| compound | space group | system | functional | remark | formation energy with the Fermi level at midgap [eV] |
|---|---|---|---|---|---|
| BaLa2In2O7 | P42/mnm | V_In, in the growth that favours it most | r2SCAN with HSE06 band edges | - | 2.04 |
| CdAlSbTe | R3m | C_Sb, in the growth that favours it most | r2SCAN+rVV10 with HSE06 band edges | - | 2.33 |
| AgInP2Se6 | P-31c | V_In, in the growth that favours it most | r2SCAN+rVV10 with HSE06 band edges | - | 0.90 |
| scandium(III) sulfide | Fddd | P_S, site 32h at 0.12 0.37 0.21, in the growth that favours it most | r2SCAN with HSE06 band edges | further charges may be stable | 1.48 |
| Ba2TiSi2O8 | P4bm | Si_Ti, in the growth that favours it most | r2SCAN with HSE06 band edges | further charges may be stable | 1.16 |
| Zn4P6ON12 | I-43m | N on Zn's site, in equilibrium with the phases into which the crystal would decompose | r2SCAN with HSE06 band edges | - | 6.94 |
| CuGaOS | P21/c | Mg_Cu, in the growth that favours it most | r2SCAN with HSE06 band edges | - | 2.06 |
| Zr2N2Se | P63/mmc | N_Se, in the growth that favours it most | r2SCAN with HSE06 band edges | - | 2.37 |
| Sr6YAl(BO3)6 | R-3 | Mg on Y's site, in the growth that favours it most | r2SCAN with HSE06 band edges | further charges may be stable | -0.98 |
| CoBO3 | R-3c | Si on B's site, in equilibrium with the phases into which the crystal would decompose | r2SCAN with HSE06 band edges | - | 1.87 |
| Sr2TeF2 | I4/mmm | Sr_i, in the growth that favours it most | r2SCAN with HSE06 band edges | further charges may be stable | 4.22 |
| orthorhombic zirconium(IV) nitride | - | Sc_Zr, site 4c at 0.23 0.25 0.85, in equilibrium with the phases into which the crystal would decompose | r2SCAN with HSE06 band edges | - | 1.06 |